Calculated properties

revTPSS predicts that GePt$_2$SiTi$_2$ in R3m, no. 160 has a cell volume (hexagonal axes) of 306.2 Å³ and a number of formula units Z of 3.
DFT (r2SCAN) predicts that B$_6$Co$_{21}$Ga$_2$ in Fm$\bar{3}$m, no. 225 has a unit cell volume (Z = 4) of 1123 Å³.
MACE-MPA-0+D3(BJ) (machine-learned potential) gives As3Cl14Br in I4/m a volume of the conventional unit cell of 1027 Å³, a number of atoms in the cell of 36 and a volume per atom of 28.52 Å³.
optPBE-vdW predicts that Co$_3$Sc$_2$Ta in P4/mmm, no. 123 has a volume of the conventional unit cell of 91.00 Å³ and a number of formula units Z of 1.
PET-MAD-S 1.6+D3(BJ) (machine-learned potential) predicts that O$_6$Pb$_2$TiZr in I4mm, no. 107 has a unit-cell volume of 267.2 Å³ and a number of atoms in the cell of 20.
HISS gives Al$_3$NiPd$_2$Rh$_3$Zn$_3$ in Imm2, no. 44 a volume of the unit cell (24 atoms) of 314.8 Å³.
hybrid DFT (HSE06) gives Bi$_2$CuO$_6$Ru in R3, no. 146 (remark: not the ground state; doubtful) a cell volume V (hexagonal axes, Z = 3) of 407.9 Å³ and a volume per atom of 13.60 Å³.
DFT (r2SCAN) gives hexagonal AsPd$_2$ a conventional cell volume (Z = 3) of 140.8 Å³ and a volume per atom of 15.64 Å³.
PET-OMAD-S+D3(BJ) (machine-learned potential) gives RbKHgSe in I-4m2 a unit cell volume of 236.9 Å³ and a number of atoms in the cell of 8.
DFT (r2SCAN) predicts that O$_4$SeSiY$_2$ in Pbcm, no. 57 has a cell volume of 450.6 Å³ and a number of formula units Z of 4.
DFT (r2SCAN) gives Fe$_{31}$IrPd$_{32}$ in I4/mmm, no. 139 a volume of the unit cell (128 atoms) of 1759 Å³.
DFT (PBEsol) predicts that defect chalcopyrite Al$_2$Se$_4$Zn has a cell volume (14 atoms) of 330.0 Å³.